Task: estimate the PET-MAD-S 1.6 (machine-learned potential) result for Na2CdSiSe4 [I-42m].
Answer: lowest optical phonon frequency at Γ (imaginary shown as negative) 43.78 cm⁻¹

Task: estimate the r²SCAN result for Y$_3$Ir$_3$Si [C2/m].
Answer: average volume of yttrium atoms by Bader partitioning 15.2 Å3, average volume of iridium atoms by Bader partitioning 28.1 Å3 and average volume of silicon atoms by Bader partitioning 12.3 Å3

Task: estimate the r²SCAN+rVV10 result for 2H-TaTe$_2$.
Answer: ρ$_{calc}$ 8.75 g/cm³, E$_{hull}$ (compound itself excluded from the hull) 24 meV/atom and density of states at the Fermi level 0.15 per eV per atom
In experiments on TaTe2 (phase not stated), the density is 9.4 g/cm³ (monoclinic).

Q: What does r²SCAN+rVV10 give for Hg(CN)$_2$ [I$\bar{4}$2d]?
A: The bulk modulus B$_0$ is 11 GPa.